DFT results

compound; space group; functional; ħω_p [eV]; √⟨v_F²⟩ [×10⁵ m/s]; ρ·λ [×10⁻¹⁶ Ω m²]; lowest plasma frequency ωp [eV]; maximum plasma frequency [eV]; ρλ along the most favorable axis [×10⁻¹⁶ Ω m²]
AgCu2PdSc4; No. 166; r2SCAN; 4.89; 5.05; 10.9; 4.84; 4.92; 10.8
LaMg2Cu; Cmcm; r2SCAN; 3.39; 4.47; 20.0; 3.10; 3.70; 17.3
Zr6C2N; No. 136; r2SCAN; 3.51; 3.34; 14.9; 3.36; 3.78; 13.6
Nb2BaAs2; No. 139; r2SCAN; 3.46; 4.98; 22.2; 1.95; 4.01; 17.6
Mg6Ca2Ge3; No. 189; r2SCAN; 2.55; 4.61; 36.8; 1.92; 3.50; 20.9
Mg2Rh; Pnma; r2SCAN; 4.52; 5.79; 14.5; 4.11; 4.86; 12.3
β-Pd2As; -; r2SCAN; 4.03; 4.21; 14.7; 3.82; 4.13; 14.0
Al2Fe3B2; No. 10; r2SCAN; 1.79; 1.80; 29.8; 1.27; 2.09; 22.6
Zn2Pd6P; No. 189; r2SCAN; 4.34; 4.96; 14.2; 4.05; 4.87; 11.3
Y4BSe2S; No. 119; r2SCAN; 3.33; 6.33; 28.8; 2.84; 3.55; 26.5
Al3Pt; No. 63; r2SCAN; 5.35; 8.13; 15.4; 4.52; 5.88; 12.9
PdCo5Sc6; No. 65; r2SCAN; 4.37; 5.69; 15.4; 4.28; 4.47; 14.7
SmTe3; No. 63; r2SCAN+rVV10; 5.94; 14.6; 21.0; 0.58; 7.36; 13.7
Zr2InAl2; P4/mbm; r2SCAN; 2.86; 4.00; 24.7; 2.66; 3.22; 18.6
ZnRh2Mg3Y3; No. 189; r2SCAN; 3.46; 3.92; 19.3; 2.72; 4.59; 11.3
Sn6MgLa; No. 123; r2SCAN; 5.72; 8.19; 13.3; 5.55; 6.06; 11.5